{"formula": "CoTaWO6", "sg": "P42nm, no. 102", "xc": "HSE06", "sizes of the largest moments within atomic spheres (Co) [μB]": 2.60, "sizes of the largest moments within atomic spheres (W) [μB]": 0.42}
{"formula": "KFeIrO6", "sg": "C2, no. 5", "xc": "HSE06", "sizes of the largest moments within atomic spheres (Fe) [μB]": 3.22, "sizes of the largest moments within atomic spheres (Ir) [μB]": 0.67, "sizes of the largest moments within atomic spheres (O) [μB]": 0.11}
{"formula": "La2NiGaSe5", "sg": "Cmc21, no. 36", "xc": "HSE06", "sizes of the largest moments within atomic spheres (Ni) [μB]": 0.93}
{"formula": "K3MoF8", "sg": "C2/c, no. 15", "xc": "HSE06", "sizes of the largest moments within atomic spheres (Mo) [μB]": 0.60}
{"formula": "GdMn3V4O12", "sg": "R-3, no. 148", "xc": "HSE06", "sizes of the largest moments within atomic spheres (Gd) [μB]": 6.98, "sizes of the largest moments within atomic spheres (Mn) [μB]": 3.57, "sizes of the largest moments within atomic spheres (V) [μB]": 1.48}
{"formula": "Cs2NaCu2Cl6", "sg": "C2/m, no. 12", "xc": "HSE06", "sizes of the largest moments within atomic spheres (Cu) [μB]": 0.35}
{"formula": "Cs2TaI4Cl2", "sg": "C2/m, no. 12", "xc": "HSE06", "sizes of the largest moments within atomic spheres (Ta) [μB]": 0.53}
{"formula": "AgFeGe2O6", "sg": "C2/c, no. 15", "xc": "HSE06", "sizes of the largest moments within atomic spheres (Fe) [μB]": 4.02, "sizes of the largest moments within atomic spheres (O) [μB]": 0.11}
{"formula": "V6F13", "sg": "P-1, no. 2", "xc": "HSE06", "sizes of the largest moments within atomic spheres (V) [μB]": 2.28}
{"formula": "GaCrVO6", "sg": "P42nm", "xc": "HSE06", "sizes of the largest moments within atomic spheres (Cr) [μB]": 1.73}
{"formula": "Cs2Cu3IrF12", "sg": "R-3m", "xc": "HSE06", "sizes of the largest moments within atomic spheres (Cu) [μB]": 0.82, "sizes of the largest moments within atomic spheres (Ir) [μB]": 0.54}
{"formula": "Ba2Ni3F10", "sg": "C2/m, no. 12", "xc": "HSE06", "sizes of the largest moments within atomic spheres (Ni) [μB]": 1.75}
{"formula": "K2LiMnO4", "sg": "C2/m, no. 12", "xc": "HSE06", "sizes of the largest moments within atomic spheres (Mn) [μB]": 1.56}
{"formula": "Rb2F3", "sg": "Cmc21, no. 36", "xc": "HSE06", "sizes of the largest moments within atomic spheres (F) [μB]": 0.53}
{"formula": "RbUBr5", "sg": "C2/c, no. 15", "xc": "HSE06", "sizes of the largest moments within atomic spheres (U) [μB]": 1.94}
{"formula": "Nb2VO6", "sg": "P42/mnm, no. 136", "xc": "HSE06", "sizes of the largest moments within atomic spheres (V) [μB]": 2.08}
{"formula": "Ag2TaF8", "sg": "C2/m, no. 12", "xc": "HSE06", "sizes of the largest moments within atomic spheres (Ag) [μB]": 0.32, "sizes of the largest moments within atomic spheres (F) [μB]": 0.16}
{"formula": "Ag3GaBr2F6", "sg": "C2/m, no. 12", "xc": "HSE06", "sizes of the largest moments within atomic spheres (Ag) [μB]": 0.37, "sizes of the largest moments within atomic spheres (Br) [μB]": 0.12}
{"formula": "MgCo2F6", "sg": "R3, no. 146", "xc": "HSE06", "sizes of the largest moments within atomic spheres (Co) [μB]": 2.66}
{"formula": "SrAgMgF6", "sg": "P42nm, no. 102", "xc": "HSE06", "sizes of the largest moments within atomic spheres (Ag) [μB]": 0.65, "sizes of the largest moments within atomic spheres (F) [μB]": 0.10}
{"formula": "C6H10Cu2N20", "sg": "P21/c", "xc": "HSE06", "sizes of the largest moments within atomic spheres (Cu) [μB]": 0.69}
{"formula": "Ti2O3F", "sg": "Pnnm, no. 58", "xc": "HSE06", "sizes of the largest moments within atomic spheres (Ti) [μB]": 0.24}
{"formula": "Ca5MnBr12", "sg": "C2/m", "xc": "HSE06", "sizes of the largest moments within atomic spheres (Mn) [μB]": 4.59}
{"formula": "In2CrVO6", "sg": "R3, no. 146", "xc": "HSE06", "sizes of the largest moments within atomic spheres (Cr) [μB]": 2.49, "sizes of the largest moments within atomic spheres (V) [μB]": 1.55}